dicobalt carbide (Co2C) in Pnnm was studied in r²SCAN, where its states at the Fermi level per eV per atom of its element (Co 3d) equals 0.64 and its states at the Fermi level per eV per atom of its element (C 2p) equals 0.049.
Co3GaNd3 in Cmcm was studied in r²SCAN, where its states at the Fermi level per eV per atom of its element (Nd 5d) equals 0.64, its states at the Fermi level per eV per atom of its element (Co 3d) equals 0.58, its states at the Fermi level per eV per atom of its element (Ga 4s) equals 0.040 and its states at the Fermi level per eV per atom of its element (Ga 4p) equals 0.54.
Within r²SCAN, NiPdSn in P21/m is found to have a states at the Fermi level per eV per atom of its element (Ni 3d) of 0.62, a states at the Fermi level per eV per atom of its element (Pd 4d) of 0.16, a states at the Fermi level per eV per atom of its element (Sn 5s) of 0.074 and a states at the Fermi level per eV per atom of its element (Sn 5p) of 0.31.
Hf2Pd9Ga in P4/mmm was studied in r²SCAN, where its states at the Fermi level per eV per atom of its element (Hf 5d) equals 0.27, its states at the Fermi level per eV per atom of its element (Pd 4d) equals 0.12, its states at the Fermi level per eV per atom of its element (Ga 4s) equals 0.059 and its states at the Fermi level per eV per atom of its element (Ga 4p) equals 0.14.
Ca2Pd4InSn3 in P-4m2 was studied in r²SCAN, where its states at the Fermi level per eV per atom of its element (Ca 3d) equals 0.44, its states at the Fermi level per eV per atom of its element (Pd 4d) equals 0.26, its states at the Fermi level per eV per atom of its element (In 5s) equals 0.061, its states at the Fermi level per eV per atom of its element (In 5p) equals 0.57, its states at the Fermi level per eV per atom of its element (Sn 5s) equals 0.046 and its states at the Fermi level per eV per atom of its element (Sn 5p) equals 0.61.
Fe4Si7Ta4 in I4/mmm was studied in r²SCAN, where its states at the Fermi level per eV per atom of its element (Ta 5d) equals 0.77, its states at the Fermi level per eV per atom of its element (Fe 3d) equals 0.60 and its states at the Fermi level per eV per atom of its element (Si 3p) equals 0.11.
Within r²SCAN, HfMoTa4 in C2/m is found to have a states at the Fermi level per eV per atom of its element (Hf 5d) of 1.13, a states at the Fermi level per eV per atom of its element (Ta 5d) of 1.02 and a states at the Fermi level per eV per atom of its element (Mo 4d) of 0.57.
Within r²SCAN, Zr3Rh2PdZn3 in P-62m is found to have a states at the Fermi level per eV per atom of its element (Zr 4d) of 1.07, a states at the Fermi level per eV per atom of its element (Rh 4d) of 0.32, a states at the Fermi level per eV per atom of its element (Pd 4d) of 0.14 and a states at the Fermi level per eV per atom of its element (Zn 3d) of 0.011.
Ca4Bi3 in I-43d was studied in r2SCAN+rVV10, where its states at the Fermi level per eV per atom of its element (Ca 3d) equals 0.32, its states at the Fermi level per eV per atom of its element (Bi 6s) equals 0.005 and its states at the Fermi level per eV per atom of its element (Bi 6p) equals 1.18.
AlC2ZnZr4 in P-6m2 was studied in r²SCAN, where its states at the Fermi level per eV per atom of its element (Zr 4d) equals 0.88, its states at the Fermi level per eV per atom of its element (Zn 3d) equals 0.018, its states at the Fermi level per eV per atom of its element (Al 3p) equals 0.23 and its states at the Fermi level per eV per atom of its element (C 2p) equals 0.15.
CZnZr2 in R-3m was studied in r²SCAN, where its states at the Fermi level per eV per atom of its element (Zr 4d) equals 0.48, its states at the Fermi level per eV per atom of its element (Zn 3d) equals 0.007 and its states at the Fermi level per eV per atom of its element (C 2p) equals 0.080.
Within r²SCAN, Ag4Ga3Mg in C2/m is found to have a states at the Fermi level per eV per atom of its element (Ag 4d) of 0.055, a states at the Fermi level per eV per atom of its element (Ga 4s) of 0.12 and a states at the Fermi level per eV per atom of its element (Ga 4p) of 0.39.
Co15Mn2Y2 in R-3m was studied in r²SCAN, where its states at the Fermi level per eV per atom of its element (Y 4d) equals 0.33, its states at the Fermi level per eV per atom of its element (Mn 3d) equals 0.26 and its states at the Fermi level per eV per atom of its element (Co 3d) equals 0.55.
Within r²SCAN, Ba2Au5Si2 in P4/mmm is found to have a states at the Fermi level per eV per atom of its element (Ba 5d) of 0.47, a states at the Fermi level per eV per atom of its element (Au 5d) of 0.036 and a states at the Fermi level per eV per atom of its element (Si 3p) of 0.27.
ZrTi2AgC in P4/mmm was studied in r²SCAN, where its states at the Fermi level per eV per atom of its element (Zr 4d) equals 0.59, its states at the Fermi level per eV per atom of its element (Ti 3d) equals 0.80, its states at the Fermi level per eV per atom of its element (Ag 4d) equals 0.13 and its states at the Fermi level per eV per atom of its element (C 2p) equals 0.054.
MnV2Te6 in C2/m was studied in r2SCAN+rVV10, where its states at the Fermi level per eV per atom of its element (Mn 3d) equals 0.10, its states at the Fermi level per eV per atom of its element (V 3d) equals 1.13, its states at the Fermi level per eV per atom of its element (Te 5s) equals 0.005 and its states at the Fermi level per eV per atom of its element (Te 5p) equals 0.28.
AlLa6Mg22 in Fm-3m was studied in r²SCAN, where its states at the Fermi level per eV per atom of its element (La 5d) equals 2.02, its states at the Fermi level per eV per atom of its element (La 4f) equals 0.13 and its states at the Fermi level per eV per atom of its element (Al 3p) equals 0.29.
Within r²SCAN, Al3Mn4W in P4/mmm is found to have a states at the Fermi level per eV per atom of its element (W 5d) of 0.052, a states at the Fermi level per eV per atom of its element (Mn 3d) of 0.47 and a states at the Fermi level per eV per atom of its element (Al 3p) of 0.10.
Within r2SCAN+U, Ba4TiNb3O12 in Im-3m is found to have a states at the Fermi level per eV per atom of its element (Ba 5d) of 0.042, a states at the Fermi level per eV per atom of its element (Ti 3d) of 0.82, a states at the Fermi level per eV per atom of its element (Nb 4d) of 1.11 and a states at the Fermi level per eV per atom of its element (O 2p) of 0.051.
Zn2GaAl in P4/mmm was studied in r²SCAN, where its states at the Fermi level per eV per atom of its element (Zn 3d) equals 0.013, its states at the Fermi level per eV per atom of its element (Ga 4s) equals 0.093, its states at the Fermi level per eV per atom of its element (Ga 4p) equals 0.30 and its states at the Fermi level per eV per atom of its element (Al 3p) equals 0.26.
CoGaPdSc in F-43m was studied in r²SCAN, where its states at the Fermi level per eV per atom of its element (Sc 3d) equals 0.43, its states at the Fermi level per eV per atom of its element (Co 3d) equals 0.24, its states at the Fermi level per eV per atom of its element (Pd 4d) equals 0.13, its states at the Fermi level per eV per atom of its element (Ga 4s) equals 0.025 and its states at the Fermi level per eV per atom of its element (Ga 4p) equals 0.26.
Within r2SCAN+U, O11PuTa4 in P6322 is found to have a states at the Fermi level per eV per atom of its element (Pu 6d) of 0.076, a states at the Fermi level per eV per atom of its element (Pu 5f) of 1.29, a states at the Fermi level per eV per atom of its element (Ta 5d) of 0.65 and a states at the Fermi level per eV per atom of its element (O 2p) of 0.029.
Ba3Ga2Zn9 in Immm was studied in r²SCAN, where its states at the Fermi level per eV per atom of its element (Ba 5d) equals 1.08, its states at the Fermi level per eV per atom of its element (Zn 3d) equals 0.008, its states at the Fermi level per eV per atom of its element (Ga 4s) equals 0.032 and its states at the Fermi level per eV per atom of its element (Ga 4p) equals 0.55.
LuPoRh in F-43m was studied in r²SCAN, where its states at the Fermi level per eV per atom of its element (Lu 5d) equals 0.074, its states at the Fermi level per eV per atom of its element (Lu 4f) equals 0.00, its states at the Fermi level per eV per atom of its element (Rh 4d) equals 0.017 and its states at the Fermi level per eV per atom of its element (Po 6p) equals 0.028.